crystal, space group, theory, result
CaMn2(P2O7)2, P1, r2SCAN+U, E above hull 86 meV atom⁻¹; crystal density 3.10 g/cc
trigonal sodium dithionate, P-31m, r2SCAN meta-GGA, CBM effective mass 0.76 m_0
orthorhombic potassium thallium bromide KTl3Br4, Cmmm, r2SCAN+rVV10, atomic volume 35.8 A^3/atom
orthorhombic Pd-Zn-Al compound PdZnAl3, Cmce, r2SCAN meta-GGA, theoretical electronic band gap 0.00 eV